Computed values

| crystal | space group | method | result |
|---|---|---|---|
| FeTe3O7Cl | P21/c | r2SCAN+U+rVV10 | modulus of the Fe atomic spin moment with SO coupling 3.83 μ_B |
| HgIn2NpBr6 | R3 | r2SCAN+U | modulus of the Np atomic spin moment with SO coupling 2.86 μ_B |
| Y3NpPu2N6 | C2/m | r2SCAN meta-GGA | modulus of the Np atomic spin moment with SO coupling 2.76 μ_B; modulus of the Pu atomic spin moment with SO coupling 4.00 μ_B |
| KPuSn2Br8 | P2/m | r2SCAN+rVV10 | modulus of the Pu atomic spin moment with SO coupling 4.62 μ_B; net spin moment μS from a spin-orbit calculation 4.85 μB per formula unit |
| Gd2YMg3Pd2Au | Amm2 | r2SCAN meta-GGA | modulus of the Gd atomic spin moment with SO coupling 7.17 μ_B |
| CrMnPt2 | Pmmm | r2SCAN meta-GGA | modulus of the Cr atomic spin moment with SO coupling 3.17 μ_B; modulus of the Mn atomic spin moment with SO coupling 3.93 μ_B |
| Ca3U2PuN6 | C2/m | r2SCAN meta-GGA | modulus of the U atomic spin moment with SO coupling 1.14 μ_B; modulus of the Pu atomic spin moment with SO coupling 4.02 μ_B; net spin moment μS from a spin-orbit calculation 7.59 μB per formula unit |
| RePCl9 | P-1 | r2SCAN+rVV10 | modulus of the Re atomic spin moment with SO coupling 1.69 μ_B |
| Tl2MnZr2Se6 | C2/m | r2SCAN+rVV10 | modulus of the Mn atomic spin moment with SO coupling 4.38 μ_B |
| TlNiRu2O8 | C2/m | r2SCAN+U | modulus of the Ni atomic spin moment with SO coupling 1.58 μ_B; modulus of the Ru atomic spin moment with SO coupling 0.55 μ_B; net spin moment μS from a spin-orbit calculation 0.99 μB per formula unit |
| RaLaNiRuO6 | I-4 | r2SCAN+U | modulus of the Ni atomic spin moment with SO coupling 1.70 μ_B; modulus of the Ru atomic spin moment with SO coupling 1.52 μ_B; modulus of the O atomic spin moment with SO coupling 0.14 μ_B |
| Nb2WCr | P4/mmm | r2SCAN meta-GGA | modulus of the Cr atomic spin moment with SO coupling 1.42 μ_B |
| Tl2PbAuBr6 | P-1 | r2SCAN+rVV10 | modulus of the Au atomic spin moment with SO coupling 0.26 μ_B |
| Na4FeU3N8 | C2/m | r2SCAN meta-GGA | modulus of the Fe atomic spin moment with SO coupling 3.30 μ_B |
| Cu4Te5O12Cl4 | P4/n | r2SCAN+U | modulus of the Cu atomic spin moment with SO coupling 0.68 μ_B |
| FePd2Pt3 | Cmmm | r2SCAN meta-GGA | modulus of the Fe atomic spin moment with SO coupling 3.49 μ_B; modulus of the Pt atomic spin moment with SO coupling 0.35 μ_B; net spin moment μS from a spin-orbit calculation 4.91 μB per formula unit |